Computed values

We ran r2SCAN+rVV10 on orthorhombic Sb2S3(100) covered by cubic CaS(100) and found that its work of separation is 0.278 J m⁻², its shortest distance across the interface is 3.08 Å and its interfacial dipole is -0.0620 eV.